Computed values

With LDA, we obtain for hexagonal magnesium monosulfide [P63mc, No. 186] (P63mc symmetry prior to optimization) (remark: doubtful: it includes the strain energy of another functional's geometry) an energy relative to the P3m1 structure of -1.68 meV/atom.